With DD-r2SCANH with spin-orbit coupling, we obtain for MgZn2S3 (magnesium zinc sulfide) (space group No. 36) a calculated band-gap energy of 4.64 eV.
Calculations on Bi2Al4O9(010) on Sn2S3(101) with r2SCAN+rVV10 yield an interface separation energy of 0.10 J/m², a shortest interfacial contact distance of 2.09 angstrom and an interface dipole of -1.50 eV.
Calculations on La2Ir3AuAs4 (lanthanum iridium gold arsenide) (space group No. 115) with DFT (r2SCAN) yield a saturation magnetic polarisation Js of 0.011 T and a spin polarization P at the Fermi energy of -14 %.
Calculations on intermetallic Mg2PdAl (space group No. 194) with MACE-MPA-0 (machine-learned potential) yield an atomic volume of 18.2 Å³ per atom.
Calculations on Ca6P2NCl3 (space group No. 12) with DFT (r2SCAN) yield an E above hull of 40 meV per atom, a cohesive energy (E_coh) of 4.20 eV atom⁻¹ and a theoretical density of 2.50 g/cc.
With r2SCAN with spin–orbit coupling, we obtain for conduction-band electrons in orthorhombic perovskite SnSrO3 (space group No. 62) a S at carrier concentration 1e+18 cm⁻³ and T = 900 K of -506 μV/K, a S at carrier concentration 1e+19 cm⁻³ and T = 900 K of -310 μV/K and a S at carrier concentration 1e+20 cm⁻³ and T = 900 K of -134 μV/K.
Calculations on YCdZn (space group P-62m) with DFT (r2SCAN) yield an atomic volume of 21.8 Å³ per atom.
Calculations on C4H8Li2O8 (space group No. 2) with r2SCAN with spin–orbit coupling yield a SOC-induced valence-band spin splitting of 0.00 meV, a valence-band spin-splitting strength αv of 0.00 eV Å, a conduction band spin-splitting energy of 0.00 meV and a linear spin-splitting coefficient of the conduction band of 0.00 eV Å.
Calculations on Bi2CrPaO6 (bismuth chromium protactinium oxide) (space group No. 1) with r2SCAN+U yield an E above hull of 290 meV per atom, a theoretical density of 7.87 g/cc and a ΔHf (incl. SOC) of -2.134 eV atom⁻¹.
Calculations on amorphous Ta42Hf39Al19 oxide with r2SCAN+rVV10 (remark: a learned potential made the glass) yield a mean Z*_Al of 3.17 e, a mean Z*_Hf of 5.03 e, a mean Z*_O of -2.36 e and a mean Z*_Ta of 5.76 e.
Calculations on intermetallic PtAg2Cu4 (space group No. 139) with DFT (r2SCAN) yield an intrinsic resistivity at 300 K of 5.9 μΩ-cm.
Calculations on intermetallic SrMg11Cu (space group No. 12) with DFT (r2SCAN) yield a Sr 4d contribution to N(EF) in states per eV per Sr atom of 1.41 and a Cu 3d contribution to N(EF) in states per eV per Cu atom of 0.063.
With DFT (r2SCAN), we obtain for intermetallic Ti3NbIn2 (space group No. 123) a DOS at the Fermi level of 0.55 per eV per atom.
Calculations on Au2BaGeSe4 (space group No. 23) with r2SCAN+rVV10 yield a cV(298 K) of 0.208 J g⁻¹ K⁻¹.
Calculations on P2Se (space group No. 11) (+1.5% biaxial strain in the (001) plane) with PET-MAD-S 1.6+D3(BJ) (machine-learned potential) yield a strain energy per atom of 3.222 meV per atom and an avg. in-plane stress (+ = tension) of 1.602 GPa.
Calculations on Ga2F3 (gallium fluoride) (space group No. 12) with hybrid DFT (HSE06) yield a calculated smallest direct gap of 3.569 eV and a median optical excitation energy of 6.374 eV.
Calculations on MgCd4Se5 (space group R3m) with HSE06 with spin–orbit coupling yield an intrinsic carrier density at 900 K of 7.9e+14 cm⁻³.
Calculations on intermetallic Ca2Ru2Zn (space group No. 71) with DFT (r2SCAN) yield a worst-axis resistivity scaling figure of merit ρ0 × λ of 58.9 ×10⁻¹⁶ Ω m².
With DFT (r2SCAN), we obtain for Li2(BF4)F (space group I41/amd) a F_vib(50 K) of 76 meV per atom, a F_vib(100 K) of 74 meV per atom, a F_vib(200 K) of 65 meV per atom, a F_vib(298 K) of 48 meV per atom, a F_vib(600 K) of -38 meV per atom and a F_vib(1000 K) of -206 meV per atom.
With r2SCAN+U, we obtain for Ca3MgFe2C6O18 (space group No. 2) (at 300 K) a wavenumber below which vibrational modes carry 50% of the heat current of 82 cm⁻¹ and a wavenumber below which vibrational modes carry 90% of the heat current of 184 cm⁻¹.
Calculations on IrAg2Zn8 (space group Immm) with DFT (PBEsol) (remark: without LO-TO splitting) yield an ω_max(Γ) of 214 cm⁻¹.
Calculations on AgRhS2O8 (space group No. 12) with DFT (r2SCAN) yield a K0 of 58 GPa.
Calculations on intermetallic Nb2Ni3Ir3 (space group No. 47) with DFT (r2SCAN) yield a number of electrons in occupied 4d states per Nb atom of 4.2, a centroid of the occupied Nb 4d PDOS (EF = 0) of -3.84 eV, a number of electrons in occupied 3d states per Ni atom of 8.8, a centroid of the occupied Ni 3d PDOS (EF = 0) of -2.25 eV, a number of electrons in occupied 5d states per Ir atom of 8.0 and a centroid of the occupied Ir 5d PDOS (EF = 0) of -3.65 eV.
With r2SCAN+rVV10, we obtain for LaICl2 (space group No. 11) an electron effective mass at 2° from [101] of 22 m₀, an electron effective mass at 4° from [10−1] of 39 m₀ and a conduction-band effective mass along b of 43 m₀.
With r2SCAN+rVV10, we obtain for NbRb3Te3Se (space group No. 160) an E above hull of 34 meV per atom, a cohesive energy (E_coh) of 3.48 eV atom⁻¹, a theoretical density of 4.18 g/cc and a ΔHf (incl. SOC) of -1.041 eV atom⁻¹.
Calculations on intermetallic BaPdGa (space group No. 194) with vdW-DF2 yield a near-Fermi-level density of states (DOS, window half-width ≈ 0.4 eV) of 0.834 states/eV per atom, a Hill-averaged shear modulus GH of 6.24 GPa, an E_VRH of 17.75 GPa, an elastic stiffness constant C11 of 53.08 GPa, an elastic stiffness constant C12 of 47.48 GPa and an elastic stiffness constant C13 of 27.40 GPa.
With DFT (r2SCAN), we obtain for a (110) slab of MgIr2O6 (magnesium iridium oxide) (space group No. 136) (terminated by 2 O over O) a mean of the two principal surface stresses (tension positive) of 1.1 N/m.
Calculations on holes in RuC4O4 (space group Ibam) with r2SCAN with spin–orbit coupling yield a S at carrier concentration 1e+18 cm⁻³ and T = 900 K of 762 μV/K, a S at carrier concentration 1e+19 cm⁻³ and T = 900 K of 563 μV/K, a S at carrier concentration 1e+20 cm⁻³ and T = 900 K of 365 μV/K and a S at carrier concentration 1e+21 cm⁻³ and T = 900 K of 163 μV/K.
Calculations on intermetallic TaRh5Zn4 (space group No. 123) with DFT (r2SCAN) yield a density of states at the Fermi level with spin-orbit coupling of 0.39 per eV per atom and an E_coh with spin-orbit coupling of 4.48 eV atom⁻¹.
With DFT (r2SCAN), we obtain for YRu2RhC (yttrium ruthenium rhodium carbide) (space group No. 123) an avg. Bader charge (Y) of 1.68 e, an avg. Bader charge (Ru) of -0.18 e, an avg. Bader charge (Rh) of -0.34 e and an avg. Bader charge (C) of -0.98 e.
Calculations on the (110) surface of MgHg3S4 (space group P-43m) (ending in half a plane of Hg2S2 over MgHgS2, from the bulk band edges) with hybrid DFT (HSE06) yield a surface ionization energy of 7.50 eV.
With DFT (r2SCAN), we obtain for Ti6ZnIn5 (space group Cmmm) a net magnetic moment μ of 0.12 μ_B/atom.